{"compound": "BS", "space_group": "P63/mmc", "method": "DFT-LDA", "mean atomic volume [Å³ per atom]": 10.3}
{"compound": "triclinic C16H13NO4S", "space_group": "P-1", "method": "HSE06 hybrid DFT", "calculated band gap Eg [eV]": 3.44}
{"compound": "monoclinic Se2S", "space_group": "C2", "method": "r²SCAN+rVV10", "C11 [GPa]": 22.1, "C12 [GPa]": 6.8, "C13 [GPa]": 18.7, "C22 [GPa]": 19.0, "C23 [GPa]": 18.1, "C33 [GPa]": 96.4}
{"compound": "Co16Ta6Si7 G phase", "method": "r2SCAN meta-GGA", "highest phonon frequency ω_max [cm^-1]": 492, "⟨ωph⟩ [cm^-1]": 246, "Debye temperature ΘD based on the mean phonon frequency ⟨ω⟩ [K]": 472, "largest frequency gap in the phonon band structure [cm^-1]": 40, "vibrational zero-point energy [meV atom⁻¹]": 45.7, "heat capacity per unit mass at constant volume and 298 K [J/(g K)]": 0.285}